Q: What does DFT-PBEsol give for Cd3STe2 (I-4m2)?
A: The lowest optical phonon frequency at Γ (imaginary shown as negative) is 30.45 cm⁻¹, the orientation-averaged linear thermal expansion coefficient α$_{L}$(300 K) is 4.486 ×10⁻⁶ K⁻¹, the Grüneisen constant γ at 300 K is 0.487, the C$_{P}$(T = 300 K) is 144.48 J/(mol K) and the entropy at 298.15 K is 264.54 J/(mol K).

Task: estimate the PET-OMAD-S (machine-learned potential) result for Al$_{3}$Pt (P$\bar{6}$m2).
Answer: lowest optical phonon frequency at Γ (imaginary shown as negative) 101.4 cm⁻¹, orientation-averaged linear thermal expansion coefficient α$_{L}$(300 K) 13.66 ×10⁻⁶ K⁻¹, basal-plane linear expansion coefficient α$_{⊥}$ at 300 K 23.93 ×10⁻⁶ K⁻¹, α$_{c}$ at 300 K -6.881 ×10⁻⁶ K⁻¹, Grüneisen constant γ at 300 K 1.717 and C$_{P}$(T = 300 K) 93.64 J/(mol K)

Task: estimate the DFT-PBEsol result for SnAuLi$_{2}$ (F$\bar{4}$3m) (under 8 GPa).
Answer: lowest optical phonon frequency at Γ (imaginary shown as negative) 146.4 cm⁻¹, orientation-averaged linear thermal expansion coefficient α$_{L}$(300 K) 11.87 ×10⁻⁶ K⁻¹, Grüneisen constant γ at 300 K 1.522, C$_{P}$(T = 300 K) 90.20 J/(mol K) and entropy at 298.15 K 121.60 J/(mol K)

Q: What does DFT-PBEsol give for Ca$_{2}$Sb (I4/mmm)?
A: The lowest optical phonon frequency at Γ (imaginary shown as negative) is 71.50 cm⁻¹, the orientation-averaged linear thermal expansion coefficient α$_{L}$(300 K) is 17.27 ×10⁻⁶ K⁻¹, the basal-plane linear expansion coefficient α$_{⊥}$ at 300 K is 19.66 ×10⁻⁶ K⁻¹, the α$_{c}$ at 300 K is 12.49 ×10⁻⁶ K⁻¹, the Grüneisen constant γ at 300 K is 1.451 and the C$_{P}$(T = 300 K) is 73.80 J/(mol K).

Task: estimate the DFT (LDA) result for Li2MgTl (Fm-3m).
Answer: lowest optical phonon frequency at Γ (imaginary shown as negative) 138.1 cm⁻¹, orientation-averaged linear thermal expansion coefficient α$_{L}$(300 K) 33.80 ×10⁻⁶ K⁻¹, Grüneisen constant γ at 300 K 1.654, C$_{P}$(T = 300 K) 94.64 J/(mol K) and entropy at 298.15 K 128.16 J/(mol K)

Task: estimate the DFT-PBEsol result for dialuminum trisulfide (Al2S3) (Cc).
Answer: lowest optical phonon frequency at Γ (imaginary shown as negative) 72.10 cm⁻¹, orientation-averaged linear thermal expansion coefficient α$_{L}$(300 K) 8.253 ×10⁻⁶ K⁻¹, Grüneisen constant γ at 300 K 0.488, C$_{P}$(T = 300 K) 105.45 J/(mol K) and entropy at 298.15 K 120.80 J/(mol K)
Measurements on Al2S3 (P61) find a heat capacity of 105.06 J/(mol K) (298 K) and a standard entropy of 116.9 J/(mol K) (single crystal, 298 K).

Q: What does PET-OMAD-S (machine-learned potential) give for α-gallium sesquioxide (Ga2O3)?
A: The lowest optical phonon frequency at Γ (imaginary shown as negative) is 145.1 cm⁻¹, the orientation-averaged linear thermal expansion coefficient α$_{L}$(300 K) is 7.347 ×10⁻⁶ K⁻¹, the Grüneisen constant γ at 300 K is 1.435, the C$_{P}$(T = 300 K) is 95.35 J/(mol K) and the entropy at 298.15 K is 85.00 J/(mol K).
When it is measured, the linear thermal expansion coefficient is 11 10⁻⁶/K (α (corundum), powder, along c). When Ga2O3 (C2/m) is measured, the heat capacity is 91.8 J/(mol K) (298 K) and the standard entropy is 84.97 J/(mol K) (298 K).

Task: estimate the PET-OMAD-S (machine-learned potential) result for AlGa$_{2}$InAs$_{4}$ (P$\bar{4}$m2).
Answer: lowest optical phonon frequency at Γ (imaginary shown as negative) 49.04 cm⁻¹, orientation-averaged linear thermal expansion coefficient α$_{L}$(300 K) 5.152 ×10⁻⁶ K⁻¹, Grüneisen constant γ at 300 K 0.595, C$_{P}$(T = 300 K) 186.16 J/(mol K) and entropy at 298.15 K 272.64 J/(mol K)